C30H18CuN2O8Re2S10 (P-1, triclinic) was studied in r2SCAN+rVV10, where its average volume of sulfur atoms by Bader partitioning equals 24.4 Å^3.

Within r²SCAN, Ti3Ni2RhGa3 (P-62m, hexagonal) is found to have a ⟨ε2^inter⟩ (800–2500 nm) of 27.

Sr substituting for Ca in orthorhombic CaTiO3 (Pnma) (1 in 8) was studied in HSE, where its ΔE_sub equals 0.24 eV.

Within r2SCAN+rVV10 with HSE06 band edges, substitutional carbon on the bismuth site (C_Bi) in Ca6Bi2AsP (P21/c, monoclinic) is found to have a photoluminescence linewidth at 300 K for recombination of a valence-band hole with the defect in charge state -1 of 0.34 eV.

NiGaAlO4 (Imma, orthorhombic) was studied in r2SCAN+U (remark: without LO-TO splitting), where its maximum zone-center phonon frequency (no LO-TO splitting) equals 750 cm⁻¹.

IrBi2 (P21/c, monoclinic) was studied in r2SCAN + spin-orbit coupling (remark: The undoped crystal's own electrons and holes change the coefficient by 10 μV/K or more up to 10²⁰ per cm³ at 300 K, up to 10²⁰ at 600 K and up to 10²¹ at 900 K, and the second set's often at heavier doping and lower temperature too. Those values, of which some even have their sign reversed, hang on the overlap, and on giving electrons and holes the same relaxation time. HSE06 gives these bands a gap of 0.07 eV), where its Seebeck coefficient at zero doping and 300 K with 1/τ(E) ∝ DOS(E) equals -61 μV/K, its Seebeck coefficient at zero doping and 600 K with 1/τ(E) ∝ DOS(E) equals -47 μV/K and its Seebeck coefficient at zero doping and 900 K with 1/τ(E) ∝ DOS(E) equals -35 μV/K.

Within GGA-PBEsol, the (110) surface of ScSbSe (P4/nmm, tetragonal) (film thickness 8.0 Å) is found to have a work function of 3.91 eV.

Within r2SCAN+rVV10, HoAgTe2 (P-421m) is found to have a one-dimensional r.m.s. amplitude of vibration of silver atoms at 0 K of 0.053 Å, a one-dimensional r.m.s. amplitude of vibration of holmium atoms at 0 K of 0.038 Å and a one-dimensional r.m.s. amplitude of vibration of tellurium atoms at 0 K of 0.040 Å.

K3NdBi2Se6 (C2/m, monoclinic) was studied in r2SCAN+rVV10, where its electron band mass equals 0.60 m_e.

Within PET-MAD-S 1.6 (machine-learned potential), W4C3 (Cmmm) is found to have a volume per atom of 11.1 Å³/atom.

The (0001) surface of 4H-Ge (terminated by Ge over Ge, pattern: 1 of 2 that end so) was studied in r²SCAN, where its surface relaxation Δz of the outer Ge atoms (relative to the slab center, outward positive) equals -0.03 Å.

Within r2SCAN+rVV10, Sr5As4 (Cmce) (at 300 K) is found to have an intragranular κ_lat along the a axis (grain size 100 nm) of 1.2 W/(m K), a b-axis lattice thermal conductivity of a single 100 nm grain of 1.3 W/(m K) and an intragranular κ_lat along the c axis (grain size 100 nm) of 1.4 W/(m K).